{"compound": "Sn2MgAs2", "space_group": "#166", "system": "(11-20) slab, 4.0 Å thin film", "method": "r2SCAN", "nearest-neighbor distance averaged over all atoms [angstrom]": 2.628, "slab thickness d between the centres of the outermost atoms [angstrom]": 2.150, "smallest interatomic separation [angstrom]": 2.622}
{"compound": "Pb4Cd2O4BrCl3", "space_group": "P1", "system": "+1.5% biaxial strain in the (010) plane, other dimensions held", "method": "r2SCAN+rVV10", "nearest-neighbor distance averaged over all atoms [angstrom]": 2.378, "smallest first-neighbour distance of oxygen [angstrom]": 2.171, "longest O bond length in the first coordination shell [angstrom]": 2.360}
{"compound": "CoAg5", "space_group": "Cmmm", "system": "on the lattice of PtAg5", "method": "r2SCAN", "nearest-neighbor distance averaged over all atoms [angstrom]": 2.837, "⟨dNN⟩ (Co site, 12-fold coordination) [angstrom]": 2.858}
{"compound": "ZnNi2Co", "space_group": "#123", "system": "(110) slab, 7.1 Å thin film", "method": "r2SCAN", "nearest-neighbor distance averaged over all atoms [angstrom]": 2.428, "slab thickness d between the centres of the outermost atoms [angstrom]": 5.731, "smallest interatomic separation [angstrom]": 2.405}
{"compound": "Sn3In2Ni3", "space_group": "#166", "method": "r2SCAN", "remark": "doubtful: the k-mesh, or the interpolation on it, may be too coarse", "nearest-neighbor distance averaged over all atoms [angstrom]": 2.791, "length of lattice vector a [angstrom]": 6.540, "c [angstrom]": 12.33}
{"compound": "Rb2CuCl2Br2", "space_group": "Cmce", "system": "(001) surface, 7.1 Å film", "method": "r2SCAN", "nearest-neighbor distance averaged over all atoms [angstrom]": 2.606, "slab thickness d between the centres of the outermost atoms [angstrom]": 6.545, "smallest interatomic separation [angstrom]": 2.224}
{"compound": "Au2Mg2Ca", "space_group": "#139", "system": "constrained to the BaMg2Au2 lattice", "method": "PBEsol", "nearest-neighbor distance averaged over all atoms [angstrom]": 2.923, "⟨dNN⟩ (Ca site, 16-fold coordination) [angstrom]": 3.625}
{"compound": "HgRb2Cs2Sb2", "space_group": "#166", "system": "constrained to the Cs2K2HgSb2 lattice", "method": "PBEsol", "nearest-neighbor distance averaged over all atoms [angstrom]": 3.290, "⟨dNN⟩ (Rb site, 12-fold coordination) [angstrom]": 4.120}
{"compound": "TaNb3Co4P4", "space_group": "Pm", "system": "+4.5% shear strain between [100] and [001]", "method": "r2SCAN", "nearest-neighbor distance averaged over all atoms [angstrom]": 2.331, "smallest first-neighbour distance of niobium [angstrom]": 2.505, "longest Nb bond length in the first coordination shell [angstrom]": 3.015}
{"compound": "Ga5Zn2Ag4", "space_group": "#12", "system": "(001) slab, 12.6 Å thin film", "method": "r2SCAN", "nearest-neighbor distance averaged over all atoms [angstrom]": 2.669, "slab thickness d between the centres of the outermost atoms [angstrom]": 10.74, "smallest interatomic separation [angstrom]": 2.607}
{"compound": "Ta3GeSi5", "space_group": "C2", "system": "(001) surface, 6.6 Å film", "method": "r2SCAN", "nearest-neighbor distance averaged over all atoms [angstrom]": 2.591, "slab thickness d between the centres of the outermost atoms [angstrom]": 4.671, "smallest interatomic separation [angstrom]": 2.552}
{"compound": "Cu2NaKTeSe", "space_group": "#164", "system": "under +1.8% shear between [11-20] and [1-100]", "method": "r2SCAN", "nearest-neighbor distance averaged over all atoms [angstrom]": 2.744, "smallest first-neighbour distance of tellurium [angstrom]": 2.475, "longest Te bond length in the first coordination shell [angstrom]": 2.480}
{"compound": "Y2Mg4Ca3", "space_group": "#164", "system": "(11-20) slab, 11.0 Å thin film", "method": "r2SCAN", "nearest-neighbor distance averaged over all atoms [angstrom]": 3.252, "slab thickness d between the centres of the outermost atoms [angstrom]": 8.637, "smallest interatomic separation [angstrom]": 3.167}
{"compound": "Cr3V3Sb2", "space_group": "#155", "system": "constrained to the V3Mo3Sb2 lattice", "method": "r2SCAN", "remark": "doubtful", "nearest-neighbor distance averaged over all atoms [angstrom]": 2.561, "⟨dNN⟩ (Cr site, 14-fold coordination) [angstrom]": 2.911}
{"compound": "Pb3BeS4", "space_group": "#121", "system": "constrained to the BeHg3S4 lattice", "method": "r2SCAN", "nearest-neighbor distance averaged over all atoms [angstrom]": 2.219, "⟨dNN⟩ (Pb site, 4-fold coordination) [angstrom]": 2.645}
{"compound": "Ag2Ba", "space_group": "#74", "system": "constrained to the BaZn2 lattice", "method": "r2SCAN", "nearest-neighbor distance averaged over all atoms [angstrom]": 2.922, "⟨dNN⟩ (Ag site, 4-fold coordination) [angstrom]": 2.829}
{"compound": "ordered In0.5Ga0.5As", "space_group": "#115", "system": "(100) slab, 14.5 Å thin film", "method": "HSE06", "nearest-neighbor distance averaged over all atoms [angstrom]": 2.520, "slab thickness d between the centres of the outermost atoms [angstrom]": 13.10, "smallest interatomic separation [angstrom]": 2.439}
{"compound": "BiSbS2I2", "space_group": "#31", "system": "freestanding sheet, N = 2 layers", "method": "r2SCAN+D3(BJ)", "nearest-neighbor distance averaged over all atoms [angstrom]": 2.743, "geometric thickness (center to center of the outermost atoms) [angstrom]": 15.55, "average layer-to-layer distance [angstrom]": 8.593}
{"compound": "PbHfS3", "space_group": "R3c", "system": "-2.4% biaxial strain in the (0001) plane, other dimensions held", "method": "HSE06", "nearest-neighbor distance averaged over all atoms [angstrom]": 2.539, "smallest first-neighbour distance of lead [angstrom]": 2.873, "longest Pb bond length in the first coordination shell [angstrom]": 2.951}
{"compound": "PbCdRb2", "space_group": "#63", "system": "constrained to the Cs2CdPb lattice", "method": "PBEsol", "nearest-neighbor distance averaged over all atoms [angstrom]": 3.430, "⟨dNN⟩ (Rb site, 15-fold coordination) [angstrom]": 4.290}
{"compound": "AlMgSr2", "space_group": "#160", "system": "constrained to the Sr2MgZn lattice", "method": "r2SCAN", "nearest-neighbor distance averaged over all atoms [angstrom]": 3.101, "⟨dNN⟩ (Al site, 3-fold coordination) [angstrom]": 2.729}
{"compound": "Ti3MgO6", "system": "(11-20)-oriented slab, ~8 Å thick, indexed on the ordered crystal's axes, outermost O replaced by Se", "method": "PBEsol", "nearest-neighbor distance averaged over all atoms [angstrom]": 2.035, "geometric thickness (center to center of the outermost atoms) [angstrom]": 8.828, "distance from a substituent to the closest unsubstituted atom of the slab [angstrom]": 2.429}
{"compound": "SnRuSc2", "system": "(110)-oriented slab, ~9 Å thick, indexed on the ordered crystal's axes, outermost Ru replaced by Fe", "method": "PBEsol", "nearest-neighbor distance averaged over all atoms [angstrom]": 2.734, "geometric thickness (center to center of the outermost atoms) [angstrom]": 7.024, "distance from a substituent to the closest unsubstituted atom of the slab [angstrom]": 2.504}
{"compound": "GaNi4Fe2Mn", "space_group": "#38", "method": "PBEsol", "nearest-neighbor distance averaged over all atoms [angstrom]": 2.469, "length of lattice vector a [angstrom]": 4.117, "b-axis length [angstrom]": 5.038, "c [angstrom]": 8.634, "mean separation ⟨d⟩ between iron and its 12 closest neighbors [angstrom]": 2.515, "mean separation ⟨d⟩ between nickel and its 12 closest neighbors [angstrom]": 2.510}